Computed values

Task: estimate the r²SCAN with HSE06 band edges result for Fe on Sc's site in Sr6Sc2Al4O15 (C2).
Answer: (2+/+) double donor level below the conduction band 5.28 eV, (+/0) donor level above the valence band 1.12 eV, (+/0) donor level below the conduction band 4.66 eV, (0/-) acceptor level above the valence band 3.59 eV and (0/-) acceptor level below the conduction band 2.19 eV